BiFeO3 (space group Pm, monoclinic) by r2SCAN+U -> distance to the next valence band of its spin 0.00 eV
CaIn2Sb2 (space group R-3m, rhombohedral) by r2SCAN+rVV10 -> interband onset 0.90 eV, sunlight absorbed by an opaque piece 58 %, daylight through a 10 nm film 27 %, width of hyperbolic range 0.00 eV, mean interband ε2 from 800 to 2500 nm 1.7
Mg5MnO6 (space group C2/m, monoclinic) by r2SCAN+U -> magnetic moment 0.0 μB per atom
Ba2YCu5S6 (space group C2/m, monoclinic) by r²SCAN -> rms displacement along one axis at 298 K (Ba) 0.100 Å, rms displacement along one axis at 298 K (Y) 0.083 Å, rms displacement along one axis at 298 K (Cu) 0.124 Å, rms displacement along one axis at 298 K (S) 0.093 Å
GdRh3 (space group Pm-3m, cubic) by r²SCAN (remark: the magnetic order is undecided) -> magnetic moment 1.8 μB per atom
TaV6Mo2 (space group C2/m, monoclinic) by r²SCAN -> hydrostatic bulk modulus 193 GPa
Dy3FeO6 (space group Cmc2_1, orthorhombic) by r2SCAN+U -> net moment without 4f moments 5 μB per formula unit, magnetisation without 4f moments 0.44 T
CsTlIn2I4 (space group P2/m, monoclinic), +0.5% uniaxial strain parallel to [010] by GGA-PBEsol (remark: without LO-TO splitting) -> highest zone-center phonon 82 cm⁻¹